First-principles data

Q: What does r²SCAN give for InReZr2 [P4/mmm, tetragonal]?
A: The direction-averaged CLTE at 300 K (full QHA with r2SCAN) is 9.3 ppm/°C, the percentage of the positive CTE contribution offset by negative-Grüneisen modes at 300 K (r2SCAN) is 0.00 %, the r²SCAN coefficient of thermal expansion along the direction of lowest expansion at 300 K is 2.3 ppm/°C and the largest principal thermal expansion coefficient at 300 K calculated with r2SCAN is 21.6 ppm/°C.

Q: What does r²SCAN give for double perovskite barium manganese tungstate?
A: The direction-averaged CLTE at 300 K (full QHA with r2SCAN) is 10.5 ppm/°C and the percentage of the positive CTE contribution offset by negative-Grüneisen modes at 300 K (r2SCAN) is 0.00 %.